DFT results

Formula, Space group, Case, Method, Remark, Result
Mg3Hf2TiN6, #12, -, r²SCAN + SOC, "The undoped crystal's own electrons and holes change the coefficient by 10 μV/K or more up to 10¹⁸ per cm³ at 900 K, and the second set's often at heavier doping and lower temperature too. Those values hang on the gap, and on giving electrons and holes the same relaxation time. r2SCAN usually makes a gap too narrow. HSE06 gives these bands a gap of 1.73 eV", undoped Seebeck coefficient at 600 K -244 uV/K; undoped Seebeck coefficient at 900 K -174 uV/K
Sc2RuPt, P4/mmm, +2% biaxial strain in the (100) plane, r2SCAN, -, lowest zone-center optical phonon frequency (negative if imaginary) 118.8 cm^-1
LaHfO2N, #24, -, r2SCAN, -, La 5d electron count per atom (filled states) 1.2; occupied La 5d band center relative to the valence band maximum -2.92 eV; La 4f electron count per atom (filled states) 0.2; occupied La 4f band center relative to the valence band maximum -1.90 eV; Hf 5d electron count per atom (filled states) 1.8; occupied Hf 5d band center relative to the valence band maximum -3.30 eV
Cu2ZnSiSe4, Pmn21, -, r²SCAN + SOC, "The undoped crystal's own electrons and holes change the coefficient by 10 μV/K or more up to 10¹⁸ per cm³ at 900 K, and the second set's often at heavier doping and lower temperature too. Those values hang on the gap, and on giving electrons and holes the same relaxation time. r2SCAN usually makes a gap too narrow. HSE06 gives these bands a gap of 1.64 eV", Seebeck coefficient at zero doping and 600 K with 1/τ(E) ∝ DOS(E) -759 uV/K; Seebeck coefficient at zero doping and 900 K with 1/τ(E) ∝ DOS(E) -503 uV/K
cubic titanium nitride (100) deposited on fcc rhodium(100), -, -, r²SCAN+rVV10, -, work of separation 3.03 J/m^2; shortest interatomic distance across the interface 2.19 angstrom; contact potential -2.37 eV
MgZr2Rh5B2, #127, -, r2SCAN, -, imaginary part of the dielectric constant due to interband transitions at 0.5 eV 41; imaginary part of the dielectric constant due to interband transitions at 0.75 eV 30; imaginary part of the dielectric constant due to interband transitions at 1 eV 27; imaginary part of the dielectric constant due to interband transitions at 1.25 eV 35; imaginary part of the dielectric constant due to interband transitions at 1.5 eV 32; imaginary part of the dielectric constant due to interband transitions at 2 eV 20
Cu2ZnSiTe2S2, C2, -, r2SCAN, -, vibrational free energy at 50 K 34 meV per atom; vibrational free energy at 100 K 30 meV per atom; vibrational free energy at 200 K 10 meV per atom; vibrational free energy at 298 K -20 meV per atom; vibrational free energy at 600 K -154 meV per atom; vibrational free energy at 1000 K -391 meV per atom
Cs2LiAsO4, Cmc21, holes, HSE06 + SOC, "The holes are so heavy that they may hop rather than move in bands, which the calculation assumes", 300 K Seebeck coefficient when doped to 1e+18 carriers per cubic centimeter 765 uV/K; 300 K Seebeck coefficient when doped to 1e+19 carriers per cubic centimeter 567 uV/K; 300 K Seebeck coefficient when doped to 1e+20 carriers per cubic centimeter 369 uV/K; 300 K Seebeck coefficient when doped to 1e+21 carriers per cubic centimeter 170 uV/K
Ba8P5, #12, -, r²SCAN+rVV10, -, average volume per atom 43.8 Å3/atom
RhAsP, #14, -, r2SCAN, -, frequency of the strongest IR mode 326 cm^-1; IR intensity of the most intense mode 409 km/mol; ΣI_IR 1520 km/mol; frequency of the highest polar LO mode 434 cm^-1
InAlSnF6, #8, -, r2SCAN, signs depend on the cell's orientation, d11 (SHG) 3.43 pm/V; d33 (SHG) -2.10 pm/V; d13 (SHG) 2.06 pm/V; d12 (SHG) -0.96 pm/V; d31 (SHG) -0.31 pm/V; d32 (SHG) -0.07 pm/V
Cs2KIn3F12, #166, -, r2SCAN, -, EFG V_zz (Cs) -1.96 ×10²¹ V/m²; asymmetry parameter of the electric field gradient at Cs 0.00; absolute value of the nuclear quadrupole coupling constant of cesium 0.162 MHz; highest pure quadrupole resonance frequency of cesium 0.035 MHz; EFG V_zz (K) 3.01 ×10²¹ V/m²; asymmetry parameter of the electric field gradient at K 0.00
HfRh/gallium nitride (000-1) metal-semiconductor junction, -, -, r2SCAN, -, specific interface energy γ_i 1.03 J/m^2
Zr4Cr, I4/m, -, r2SCAN, -, elastic stiffness constant C16 23.8 GPa
RuPd3Si3Ge, Pm, -, PET-MAD-S 1.6 (machine-learned potential), -, polycrystalline transverse sound velocity 2.786 km/s; Debye temperature from elastic wave velocities 378.8 K
"LaxY1−xScO3 (x = 0.5)/potassium niobate heterojunction, strained to SrTiO3 (001)", -, -, a dielectric-dependent hybrid + SOC, this method failed a lab check: barrier for electrons, conduction-band offset (KNbO3 minus La0.5Y0.5ScO3) -3.456 eV
ordered In0.625Ga0.375Sb, #1, -, HSE06, -, calculated energy gap between occupied and unoccupied states 0.181 eV
Fr4PtO4, #87, -, r²SCAN+rVV10, -, shortest Pt–O distance 1.95 angstrom; shortest Fr–O distance 2.88 angstrom
RuWO5, #38, -, PBEsol, -, electronic density of states near the Fermi level (within about 0.2 eV) 0.245 states/eV per atom; G_VRH 93.36 GPa; Young's modulus (Voigt–Reuss–Hill average) 245.2 GPa; Poisson's ratio (Voigt–Reuss–Hill average) 0.313; polycrystalline longitudinal elastic wave velocity v_l 7.115 km/s; polycrystalline transverse sound velocity 3.710 km/s
AuInI4, #82, -, r²SCAN+rVV10, -, energy separation between the two highest valence bands 0.00 eV
"In0.875Ga0.125As0.4375P0.5625/InxAl1−xP (x = 0.9375) heterojunction, strained to InP (001)", -, -, HSE06 + SOC, -, conduction-band offset (In0.9375Al0.0625P minus In0.875Ga0.125As0.4375P0.5625) 0.277 eV; valence-band offset (In0.875Ga0.125As0.4375P0.5625 minus In0.9375Al0.0625P) 0.267 eV; calculated band gap E_g of In0.875Ga0.125As0.4375P0.5625 0.939 eV; calculated band gap E_g of In0.9375Al0.0625P 1.483 eV
Am2Bi, I4/mmm, -, r²SCAN+rVV10, -, magnetization 1.77 T; spin polarisation at the Fermi level 76 %
RuAl3, #136, -, r2SCAN, -, calculated bandgap 0.26 eV
ScPdZn, #63, -, r2SCAN, -, middle principal plasma frequency normalised by the highest 0.77; solar-weighted absorptance of a planar surface 39 %; light transmittance τ_v of a layer of thickness 10 nm under daylight illumination 41 %; plasmonic FOM (−Re ε/Im ε) at 633 nm 0.51; optical reflectance for 633 nm light 58 %; reflectance difference between polarizations at 633 nm 10 points